Calculated properties

monoclinic MgCd$_3$SeTe$_3$ (Cm) / r2SCAN / cell volume V: 530.3 Å³ / number of formula units Z: 2
tetragonal CaY$_2$Cu (P4/mmm) / r2SCAN / cell volume V (4 atoms): 116.7 Å³
EuBiO4 (Fddd) / r²SCAN+rVV10 / cell volume V: 628.3 Å³ / number of formula units Z: 8 / volume per atom: 13.09 Å³
monoclinic CoFeF$_6$ (P2/m) / r²SCAN+U / cell volume V (Z = 1): 112.2 Å³
Tl2Te4Br (Cmmm) / r²SCAN+rVV10 / cell volume V (Z = 2): 474.0 Å³
orthorhombic In$_3$GaNAs$_3$ (Amm2) / PET-OMat-S (machine-learned potential) / cell volume V: 392.9 Å³ / number of formula units Z: 2
Hf3ZrN2Te2 (P3m1) / r2SCAN / cell volume V (8 atoms): 138.2 Å³
Sn7Ge (P-43m) / PBEsol / cell volume V: 267.6 Å³ / number of atoms in the cell: 8
monoclinic Tl$_2$C$_2$O$_4$ (P2$_1$/c) / r²SCAN+rVV10 / cell volume V (Z = 2): 244.0 Å³ / volume per atom: 15.25 Å³
orthorhombic AcIr$_3$B$_2$ (Cmcm) / r2SCAN / cell volume V (24 atoms): 386.9 Å³
orthorhombic InZrSc$_5$Sn (Amm2) / HSE06 / cell volume V: 367.3 Å³ / number of atoms in the cell: 16
CaPbRu2O6 (Imm2) / MACE-MPA-0 (machine-learned potential) / cell volume V (20 atoms): 246.9 Å³
cubic Hf$_7$TiO$_{16}$ (F-43m) / PBEsol / cell volume V: 1033 Å³ / number of formula units Z: 4
tetragonal Al$_4$AsTe$_3$ (I4/mmm) / HISS / cell volume V: 364.6 Å³ / number of atoms in the cell: 16
Ru2NiAl2 (I4mm) / PET-OMat-S (machine-learned potential) / cell volume V: 130.9 Å³ / number of atoms in the cell: 10
monoclinic RhPtCo$_3$Al$_{10}$ (Pm) / PBEsol / cell volume V: 233.3 Å³ / number of formula units Z: 1